DFT results

| formula | space group | functional | volume of the unit cell (hexagonal axes, 36 atoms) [Å³] |
|---|---|---|---|
| rhombohedral Mn6TeSe5 | R32, No. 155 | MACE-MPA-0 (machine-learned potential) | 745.0 |